Simulation summary

[r2SCAN+rVV10] monoclinic InTeBr (space group P2_1/c, no. 14): rms displacement at 298 K (Br, a) = 0.194 Å, rms displacement at 298 K (Br, b) = 0.169 Å, rms displacement at 298 K (Br, c) = 0.215 Å
[r²SCAN] hexagonal AlNiNd3S7 (space group P6_3, no. 173): rms displacement at 298 K (Nd, c) = 0.094 Å, rms displacement at 298 K (Nd, perpendicular to c) = 0.089 Å, rms displacement at 298 K (Ni, c) = 0.098 Å, rms displacement at 298 K (Ni, perpendicular to c) = 0.094 Å, rms displacement at 298 K (Al, c) = 0.079 Å, rms displacement at 298 K (Al, perpendicular to c) = 0.094 Å
[r²SCAN] Ba2Cu2Cd2S5 (space group C2/m): rms displacement at 298 K (Ba, a) = 0.107 Å, rms displacement at 298 K (Ba, b) = 0.093 Å, rms displacement at 298 K (Ba, c) = 0.125 Å, rms displacement at 298 K (Cu, a) = 0.159 Å, rms displacement at 298 K (Cu, b) = 0.123 Å, rms displacement at 298 K (Cu, c) = 0.139 Å
[r²SCAN] Li2(OH)I (space group Pnma): rms displacement at 298 K (Li, a) = 0.180 Å, rms displacement at 298 K (Li, b) = 0.142 Å, rms displacement at 298 K (Li, c) = 0.217 Å, rms displacement at 298 K (O, a) = 0.172 Å, rms displacement at 298 K (O, b) = 0.137 Å, rms displacement at 298 K (O, c) = 0.158 Å
[r²SCAN] orthorhombic HfCuKSe2S (space group Cmcm, no. 63): rms displacement at 298 K (K, a) = 0.134 Å, rms displacement at 298 K (K, b) = 0.136 Å, rms displacement at 298 K (K, c) = 0.145 Å, rms displacement at 298 K (Cu, a) = 0.127 Å, rms displacement at 298 K (Cu, b) = 0.124 Å, rms displacement at 298 K (Cu, c) = 0.106 Å
[r²SCAN] rhombohedral TiCr3GaSe8 (space group R3m, no. 160): rms displacement at 298 K (Se, c) = 0.088 Å, rms displacement at 298 K (Se, perpendicular to c) = 0.087 Å
[r2SCAN+rVV10] rhombohedral LuRbS2 (space group R-3m, no. 166): rms displacement at 298 K (Rb, c) = 0.105 Å, rms displacement at 298 K (Rb, perpendicular to c) = 0.125 Å, rms displacement at 298 K (Lu, c) = 0.089 Å, rms displacement at 298 K (Lu, perpendicular to c) = 0.081 Å, rms displacement at 298 K (S, c) = 0.089 Å, rms displacement at 298 K (S, perpendicular to c) = 0.088 Å
[r2SCAN+U] orthorhombic rubidium manganate(VI) (Rb2MnO4) (space group Pnma, no. 62): rms displacement at 298 K (O, a) = 0.155 Å, rms displacement at 298 K (O, b) = 0.164 Å, rms displacement at 298 K (O, c) = 0.162 Å
[r2SCAN+U] orthorhombic GaMnYO5 (space group Pbam, no. 55): rms displacement at 298 K (Y, a) = 0.062 Å, rms displacement at 298 K (Y, b) = 0.056 Å, rms displacement at 298 K (Y, c) = 0.062 Å, rms displacement at 298 K (Mn, a) = 0.057 Å, rms displacement at 298 K (Mn, b) = 0.052 Å, rms displacement at 298 K (Mn, c) = 0.049 Å
[r2SCAN+U] trigonal PtFeSbO6 (space group P-31c, no. 163): rms displacement at 298 K (Fe, c) = 0.065 Å, rms displacement at 298 K (Fe, perpendicular to c) = 0.064 Å, rms displacement at 298 K (Pt, c) = 0.054 Å, rms displacement at 298 K (Pt, perpendicular to c) = 0.045 Å, rms displacement at 298 K (Sb, c) = 0.060 Å, rms displacement at 298 K (Sb, perpendicular to c) = 0.049 Å
[r²SCAN] rhombohedral AlZnAsS (space group R3m, no. 160): rms displacement at 298 K (S, c) = 0.084 Å, rms displacement at 298 K (S, perpendicular to c) = 0.092 Å
[r²SCAN] monoclinic dicesium sodium hexacyanocobaltate (Cs2NaCo(CN)6) (space group P2_1/c, no. 14): rms displacement at 298 K (Co, a) = 0.129 Å, rms displacement at 298 K (Co, b) = 0.125 Å, rms displacement at 298 K (Co, c) = 0.123 Å, rms displacement at 298 K (C, a) = 0.153 Å, rms displacement at 298 K (C, b) = 0.150 Å, rms displacement at 298 K (C, c) = 0.149 Å
[r²SCAN] trigonal IrSrTeO6 (space group P-31c, no. 163): rms displacement at 298 K (O, c) = 0.097 Å, rms displacement at 298 K (O, perpendicular to c) = 0.088 Å
[r2SCAN+rVV10] BaCa2As2 (space group P-3m1): rms displacement at 298 K (Ba, c) = 0.105 Å, rms displacement at 298 K (Ba, perpendicular to c) = 0.111 Å, rms displacement at 298 K (Ca, c) = 0.109 Å, rms displacement at 298 K (Ca, perpendicular to c) = 0.106 Å, rms displacement at 298 K (As, c) = 0.106 Å, rms displacement at 298 K (As, perpendicular to c) = 0.101 Å
[r2SCAN+rVV10] Sr2GeTe2S2 (space group P21/m): rms displacement at 298 K (Sr, a) = 0.125 Å, rms displacement at 298 K (Sr, b) = 0.130 Å, rms displacement at 298 K (Sr, c) = 0.103 Å, rms displacement at 298 K (Ge, a) = 0.101 Å, rms displacement at 298 K (Ge, b) = 0.103 Å, rms displacement at 298 K (Ge, c) = 0.100 Å
[r²SCAN] CdGaPS (space group R3m): rms displacement at 298 K (S, c) = 0.089 Å, rms displacement at 298 K (S, perpendicular to c) = 0.109 Å
[r2SCAN+rVV10] Na4CdP2 (space group R-3m): rms displacement at 298 K (Na, c) = 0.182 Å, rms displacement at 298 K (Na, perpendicular to c) = 0.143 Å, rms displacement at 298 K (Cd, c) = 0.110 Å, rms displacement at 298 K (Cd, perpendicular to c) = 0.153 Å, rms displacement at 298 K (P, c) = 0.112 Å, rms displacement at 298 K (P, perpendicular to c) = 0.124 Å
[r2SCAN+rVV10] monoclinic VMn2S6 (space group C2/m, no. 12): rms displacement at 298 K (Mn, a) = 0.097 Å, rms displacement at 298 K (Mn, b) = 0.074 Å, rms displacement at 298 K (Mn, c) = 0.092 Å, rms displacement at 298 K (V, a) = 0.112 Å, rms displacement at 298 K (V, b) = 0.099 Å, rms displacement at 298 K (V, c) = 0.131 Å
[r²SCAN] monoclinic In2Sr2O5 (space group C2/m, no. 12): rms displacement at 298 K (O, a) = 0.089 Å, rms displacement at 298 K (O, b) = 0.085 Å, rms displacement at 298 K (O, c) = 0.087 Å
[r²SCAN] wurtz-stannite CdCu2SiS4: rms displacement at 298 K (Cu, a) = 0.125 Å, rms displacement at 298 K (Cu, b) = 0.129 Å, rms displacement at 298 K (Cu, c) = 0.118 Å, rms displacement at 298 K (Cd, a) = 0.119 Å, rms displacement at 298 K (Cd, b) = 0.125 Å, rms displacement at 298 K (Cd, c) = 0.114 Å
[r2SCAN+U] triclinic V2MnTeO7 (space group P-1, no. 2): rms displacement at 298 K (Mn, a) = 0.081 Å, rms displacement at 298 K (Mn, b) = 0.091 Å, rms displacement at 298 K (Mn, c) = 0.084 Å, rms displacement at 298 K (V, a) = 0.068 Å, rms displacement at 298 K (V, b) = 0.071 Å, rms displacement at 298 K (V, c) = 0.074 Å
[r²SCAN] Rb3Li2GaMo4O16 (space group I-42d): rms displacement at 298 K (Mo, c) = 0.133 Å, rms displacement at 298 K (Mo, perpendicular to c) = 0.139 Å, rms displacement at 298 K (O, c) = 0.167 Å, rms displacement at 298 K (O, perpendicular to c) = 0.169 Å
[r2SCAN+U] trigonal CrErTeO6 (space group P-31c, no. 163): rms displacement at 298 K (Er, c) = 0.058 Å, rms displacement at 298 K (Er, perpendicular to c) = 0.067 Å, rms displacement at 298 K (Cr, c) = 0.066 Å, rms displacement at 298 K (Cr, perpendicular to c) = 0.053 Å, rms displacement at 298 K (Te, c) = 0.058 Å, rms displacement at 298 K (Te, perpendicular to c) = 0.050 Å
[r2SCAN+rVV10] monoclinic CH5ClNO3PZn (space group P2_1/c, no. 14): rms displacement at 298 K (P, a) = 0.104 Å, rms displacement at 298 K (P, b) = 0.105 Å, rms displacement at 298 K (P, c) = 0.116 Å, rms displacement at 298 K (O, a) = 0.141 Å, rms displacement at 298 K (O, b) = 0.129 Å, rms displacement at 298 K (O, c) = 0.152 Å